Within HSE06, rhombohedral gallium diiodide (GaI<sub>2</sub>) (R3c) is found to have a calculated band-gap energy of 2.93 eV.

Cu2MnSiS3Se (Cm) was studied in PBEsol0, where its calculated band-gap energy equals 3.00 eV.

Within r2SCAN+U, CsLiCeCl5 (C2/c) is found to have a calculated band-gap energy of 2.14 eV.

Within HSE06, monoclinic Sr<sub>2</sub>GdOsO<sub>6</sub> (C2/m) is found to have a calculated band-gap energy of 2.16 eV.

trigonal InSiS<sub>3</sub> (P-31m) was studied in G0W0 with spin-orbit coupling, where its calculated band-gap energy equals 2.30 eV.

Within DD-r2SCANH, tetragonal carbon diselenide (CSe<sub>2</sub>) (P4<sub>2</sub>/mnm) (started as P41212) is found to have a calculated band-gap energy of 4.49 eV.

Within WC, ZrTaB4 (P6/mmm) (1 + 1 superlattice) is found to have a calculated band-gap energy of 0.00 eV.

trigonal Sc<sub>2</sub>Ir<sub>3</sub>Zn (P-3m1) was studied in r2SCAN, where its calculated band-gap energy equals 0.00 eV.